First-principles data

compound & space group & theory & result \\
\hline
ordered CdS₀.₅Se₀.₅ & P4̄m2 & rev-vdW-DF2 & cell volume V 111.0 Å³; number of atoms in the cell 4; volume per atom 27.75 Å³ \\
Ca2MnCrO6 & C2/m & r2SCAN+U & cell volume V 208.0 Å³; number of atoms in the cell 20 \\
Al1 Ni1 Pt1 Ti1 & F4̄3m & SCAN & cell volume V 217.5 Å³; number of formula units Z 4 \\
Al2 Ga1 La1 O6 & R3 & PBEsol & cell volume V (hexagonal axes) 311.4 Å³; number of formula units Z 3; volume per atom 10.38 Å³ \\